Simulation summary

| formula | symmetry | case | lab value | theory | remark | result |
|---|---|---|---|---|---|---|
| BaCu$_{2}$SnS$_{4}$ | C2 | holes | - | r2SCAN+SOC | The undoped crystal's own electrons and holes change the coefficient by 10 μV/K or more up to 10¹⁸ per cm³ at 900 K, and the second set's often at heavier doping and lower temperature too. Those values hang on the gap, and on giving electrons and holes the same relaxation time. r2SCAN usually makes a gap too narrow. HSE06 gives these bands a gap of 2.13 eV | Seebeck coefficient S at T = 300 K and doping concentration 1e+18 cm⁻³ 661 uV/K; Seebeck coefficient S at T = 300 K and doping concentration 1e+19 cm⁻³ 464 uV/K; Seebeck coefficient S at T = 300 K and doping concentration 1e+20 cm⁻³ 273 uV/K; Seebeck coefficient S at T = 300 K and doping concentration 1e+21 cm⁻³ 106 uV/K |
| Rh$_{5}$Sn$_{7}$ | I4mm | - | - | r2SCAN | - | mean atomic volume 19.7 Å³/atom |
| Rb$_{2}$Na$_{3}$InO$_{4}$ | Pnnm | - | - | r2SCAN | - | E$_{hull}$ 0.0 meV/atom; cohesion energy 3.38 eV atom⁻¹; theoretical density 3.98 g cm⁻³ |
| Nb$_{6}$Mn$_{6}$BeSi$_{5}$ | P$\bar{6}$2m | u: 6.5, j: 0.84, double counting: fixed, bands: r2scan, kelvin: 660 | - | r2SCAN+DMFT at 660 K with U = 6.5 eV, J = 0.84 eV and a fixed double counting | - | magnetic-ion contribution to the states at the poorer edge of the DMFT gap (0 if there is no gap or a wide band sets it) 0.00 % |
| Gd$_{6}$FeBi$_{2}$ | P$\bar{6}$2m | - | - | r2SCAN+rVV10 | - | electronic DOS at the Fermi energy 0.63 per eV per atom |
| Cr$_{3}$Ru | P4/mmm | - | Cr3Ru (Cr3Si type, Pm-3n): band gap = 0 eV (a metal, no gap) | r2SCAN | - | theoretical electronic band gap 0.00 eV |
| NiRuTaTe$_{2}$ | P2$_{1}$/m | - | - | r2SCAN+rVV10 | - | mean atomic volume 20.5 Å³/atom |
| Sc2Zr5O13 | R3 | at 300 K | - | r2SCAN | - | ω at 50% κ$_{ph}$ accumulation (100 nm grains) 55 1/cm; ω at 90% κ$_{ph}$ accumulation (100 nm grains) 324 1/cm |
| Er5Ni2Te2 | Cmcm | - | - | r2SCAN | - | unscreened Drude plasma energy 1.68 eV; lowest of the three principal unscreened plasma energies 1.32 eV; lowest volume plasmon energy E$_{p}$ 14.93 eV; solar absorptance at zero transmittance 53 %; daylight transmittance of a 10 nm film 37 %; width of the hyperbolic region 0.00 eV |
| ScNbAs2 | R3m | - | - | r2SCAN | - | λ at the reflectance dip 460 nm; reflectance R(λ$_{dip}$) 40 % |
| MgRuO$_{4}$ | P2/c | - | - | r2SCAN | - | E$_{hull}$ 43 meV/atom; cohesion energy 4.83 eV atom⁻¹; theoretical density 4.89 g cm⁻³ |
| Ga–Al–Zn–O glass (28.9 at.% Ga, 8.5 at.% Al, 3.3 at.% Zn and 59.3 at.% O) | - | - | - | r2SCAN | a learned potential made the glass | static dielectric constant 10.978 |